Simulation summary

r2SCAN gives H1 I1 Na2 O1 [P2<sub>1</sub>/m, #11] a shortest O–H bond length of 0.96 Å, a shortest Na–O bond length of 2.23 Å and a shortest H–I bond length of 2.97 Å. r2SCAN predicts that Si6 Sr1 [Cmcm, #63] has a NN Si–Si separation of 2.38 Å and a shortest Sr–Si bond length of 3.16 Å. r²SCAN+rVV10 gives C<sub>8</sub>H<sub>20</sub>N<sub>2</sub>O<sub>9</sub> [C2/c, #15] a shortest H–O bond length of 0.98 Å, a shortest H–N bond length of 1.03 Å, a shortest C–H bond length of 1.09 Å and a shortest C–O bond length of 1.21 Å. r2SCAN gives Rh3SnTe5 [P2/m] a shortest Rh–Te bond length of 2.60 Å and a shortest Rh–Sn bond length of 2.68 Å. r²SCAN+rVV10 gives K2 Pu1 Se3 [C2/m, #12] a shortest Pu–Se bond length of 2.84 Å and a shortest K–Se bond length of 3.14 Å. r²SCAN+rVV10 predicts that TlNdSe2 [R-3m] has a shortest Nd–Se bond length of 2.96 Å and a shortest Tl–Se bond length of 3.30 Å. r²SCAN+U predicts that Fe1 O4 Yb1 [I4<sub>1</sub>/amd, #141] has a shortest Fe–O bond length of 1.71 Å and a shortest Yb–O bond length of 2.28 Å. r²SCAN+rVV10 predicts that Ag1 As1 I6 K2 [R3, #146] has a shortest Ag–I bond length of 2.75 Å, a shortest As–I bond length of 2.76 Å and a shortest K–I bond length of 3.46 Å. r2SCAN predicts that Ho1 Ir1 Si3 [I4mm, #107] has a shortest Ir–Si bond length of 2.32 Å and a shortest Ho–Si bond length of 3.05 Å. r2SCAN predicts that Co3 Mn1 S4 [P-43m, #215] has a shortest Mn–S bond length of 2.27 Å and a shortest Co–S bond length of 2.31 Å. r2SCAN predicts that In1 Mg2 Pt2 Sc5 [P4/mbm, #127] has a shortest Sc–Pt bond length of 2.64 Å, a shortest Sc–In bond length of 3.03 Å and a shortest Mg–Pt bond length of 3.19 Å. r2SCAN predicts that In6 Ir4 La1 [I-42m, #121] has a shortest Ir–In bond length of 2.62 Å and a shortest La–Ir bond length of 3.27 Å. r2SCAN predicts that Ag2 Mg1 Pd2 [C2/m, #12] has a NN Ag–Ag separation of 2.77 Å and a shortest Mg–Pd bond length of 2.78 Å. r2SCAN predicts that Au2 Sc5 [Ibam, #72] has a shortest Sc–Au bond length of 2.68 Å. r²SCAN+rVV10 gives Cr1 Cs2 S4 [Pnma, #62] a shortest Cr–S bond length of 2.06 Å and a shortest Cs–S bond length of 3.42 Å. r2SCAN gives V [P63/mmc] a NN V–V separation of 2.39 Å. r²SCAN+rVV10 predicts that Cs1 In1 Se2 [C2/c, #15] has a shortest In–Se bond length of 2.58 Å and a shortest Cs–Se bond length of 3.59 Å. r2SCAN gives Au2 Mg3 Y3 Zn1 [P-62m, #189] a shortest Mg–Zn bond length of 2.75 Å, a shortest Mg–Au bond length of 2.94 Å and a shortest Y–Au bond length of 3.06 Å. r2SCAN gives Ca2 Pd17 [R-3m, #166] a NN Pd–Pd separation of 2.61 Å and a shortest Ca–Pd bond length of 3.17 Å. r2SCAN predicts that Ca1 N6 Pu2 Sr3 [C2/m, #12] has a shortest Pu–N bond length of 2.03 Å, a shortest Ca–N bond length of 2.41 Å and a shortest Sr–N bond length of 2.52 Å. r²SCAN+rVV10 gives C<sub>13</sub>H<sub>13</sub>Cl<sub>2</sub>CuN<sub>3</sub>OS [P-1, #2] a shortest Cu–O bond length of 1.95 Å, a shortest H–Cl bond length of 2.21 Å and a shortest Cu–Cl bond length of 2.25 Å. r2SCAN predicts that Ca1 F5 Y1 [C2/c, #15] has a shortest Y–F bond length of 2.24 Å and a shortest Ca–F bond length of 2.37 Å. r2SCAN gives La2SbO2 [I4/mmm] a shortest La–O bond length of 2.37 Å and a shortest La–Sb bond length of 3.67 Å. r2SCAN predicts that La3 N1 S3 [Pnma, #62] has a shortest La–N bond length of 2.33 Å and a shortest La–S bond length of 2.89 Å.